We ran r2SCAN+rVV10 on Rb4Sc3PaSe8 (R-3m) and found that its volume is 28 Å³/atom.
We ran r2SCAN+rVV10 on a (001)-oriented surface of As2InSe6 (C2/c) (AsSe termination above Se) and found that its surface energy is 0.1 J/m2.
We ran r²SCAN on the (011) surface of CuRhSnS4 (Imma) (ending in half a plane of Sn over Cu, from the bulk band edges) and found that its surface electron affinity is 4.3 eV.
When the Sn(110)/CrN(100) interface is calculated with r2SCAN+rVV10 with HSE06 band edges (remark: this method failed a lab check: a barrier's change between two metals on one substrate), the electron barrier is 0.71 eV and the hole barrier is 0.90 eV.
When Al10Ta (Fd-3m) is calculated with r²SCAN, the permittivity at 633 nm (ε1) is -7.6 and the permittivity at 633 nm (ε2) is 33.
When SrPdWO6 (P312) (at 600 K) is calculated with r²SCAN, the median free path (heat carriers) is 8.9 nm, the median speed (heat carriers) is 2.4 km/s and the median lifetime (heat carriers) is 3.7 ps.
When MgIn2Se4 (P-42m) is calculated with r2SCAN+rVV10, the electron density of states mass is 0.17 m_e, the effective density of conduction states at 300 K is 1.8e+18 per cm³, the distance to the next conduction band is 0.96 eV, the hole mass is 1.0 m_e, the hole density of states mass is 2.7 m_e and the effective density of valence states at 300 K is 1.1e+20 per cm³.
We ran r2SCAN+rVV10 on AsFRa (Cmcm) and found that its states at the Fermi level is 0.18 per eV per atom.
We ran r2SCAN+rVV10 on C32H24N2O2 (P-1) and found that its electrons per atom (filled shells, C 2p) is 2.8, its band centre from the valence band top (filled shells, C 2p) is -5.32 eV, its electrons per atom (filled shells, H 1s) is 0.7, its band centre from the valence band top (filled shells, H 1s) is -6.17 eV, its electrons per atom (filled shells, O 2p) is 4.1 and its band centre from the valence band top (filled shells, O 2p) is -4.93 eV.
When zinc-blende ZnTe is calculated with r²SCAN, the band gap's slope at 300 K (by thermal expansion) is -0.13 meV/K, the band gap's zero point shift (by thermal expansion) is -20 meV and the band gap's shift at 300 K (by thermal expansion) is -45 meV.
When O8SbSn2Tl (Cmmm) is calculated with r2SCAN+SOC, the valence spin splitting is 0.00 meV, the valence spin splitting coefficient α is 0.00 eV Å, the conduction spin splitting is 0.00 meV and the conduction spin splitting coefficient α is 0.00 eV Å.
When Mg4N4Zr (P-1) (at 300 K) is calculated with r²SCAN, the median free path (heat carriers) is 54 nm, the median speed (heat carriers) is 4.6 km/s and the median lifetime (heat carriers) is 10 ps.
When Mg3Tm (Pm-3m) is calculated with rMS-RPBEl (remark: doubtful: the run may have ended in a false, metastable or unconverged electronic or spin state), the net magnetic moment is 0.3 μB/atom.
We ran r²SCAN on FeGa12U4 (Im-3m) and found that its field gradient Vzz (Fe) is 0.00 ×10²¹ V/m².
We ran HSE06+SOC on holes in Li2UO4 (Pnma) (remark: The holes are so heavy that they may hop rather than move in bands, which the calculation assumes) and found that its Seebeck coefficient at 600 K (doping 1e+18 per cm³) is 794 μV/K, its Seebeck coefficient at 600 K (doping 1e+19 per cm³) is 595 μV/K, its Seebeck coefficient at 600 K (doping 1e+20 per cm³) is 397 μV/K and its Seebeck coefficient at 600 K (doping 1e+21 per cm³) is 199 μV/K.
When B2GeO6Sr (R-3) (at 300 K) is calculated with r²SCAN, the frequency below which heat is carried in 100 nm grains (50%) is 97 cm-1 and the frequency below which heat is carried in 100 nm grains (90%) is 242 cm-1.